Calculated properties

When the point defect N_S in monoclinic Cu2Ga2S3Se (C2) (Wyckoff position 2b at (0, 0.24, 0.5)) is calculated with r2SCAN with HSE06 band edges (remark: further charges may be stable), the emission width at 300 K (electron capture at charge 0) is 0.22 eV. When the point defect Si_P in β-P2Zn (at (0.08, 0.74, 0.89) on a 4e lattice site) is calculated with HSE06, the emission width at 300 K (hole capture at charge -1) is 0.23 eV. When the point defect F_O in orthorhombic MgO3Si perovskite (4c site (0.47, 0.25, 0.6)) is calculated with r2SCAN with HSE06 band edges (remark: further charges may be stable), the emission width at 300 K (hole capture at charge -1) is 1.02 eV. When the point defect V_Na in monoclinic MgNa4O6Te (C2) (2a site at (0, 0, 0)) is calculated with r2SCAN with HSE06 band edges (remark: further charges may be stable), the emission width at 300 K (electron capture at charge 0) is 0.76 eV. When the point defect Li_Hg in rhombohedral Cd3Cl8Hg (R-3m) is calculated with r2SCAN+rVV10 with HSE06 band edges (remark: further charges may be stable), the emission width at 300 K (electron capture at charge 0) is 0.69 eV. We ran r2SCAN+rVV10 with HSE06 band edges on the point defect Te_Sc in monoclinic O8ScTe2V (P2_1/c) and found that its emission width at 300 K (electron capture at charge +3) is 0.67 eV. When the point defect O_F in monoclinic F3OV (P2_1/c) (at (0.15, 0.64, 0.05) on a 4e lattice site) is calculated with r2SCAN+rVV10 with HSE06 band edges, the emission width at 300 K (hole capture at charge -1) is 0.63 eV. When Nb on In's site in InNbO4 (P2/c) is calculated with r2SCAN with HSE06 band edges, the emission width at 300 K (hole capture at charge +1) is 0.55 eV. When the point defect F_O in weberite-type O7TaY3 (C222_1) (8c site (0.18, 0.37, 0.54)) is calculated with r2SCAN with HSE06 band edges, the emission width at 300 K (hole capture at charge 0) is 0.70 eV. When the point defect V_Bi in monoclinic BiInS3 (P2_1/m) is calculated with r2SCAN+rVV10 with HSE06 band edges, the emission width at 300 K (electron capture at charge +2) is 0.42 eV. When the point defect Cd_Ag in triclinic Ag3Cu3P2S8 (P1) (1a site at (0.01, 0.47, 0.74)) is calculated with r2SCAN with HSE06 band edges (remark: further charges may be stable), the emission width at 300 K (hole capture at charge -1) is 0.41 eV. We ran DD-RSH-CAM on the point defect V_O in orthorhombic-I HfO2 (8c site (0.0, 0.02, 0.74)) (remark: further charges may be stable) and found that its emission width at 300 K (hole capture at charge +1) is 0.71 eV.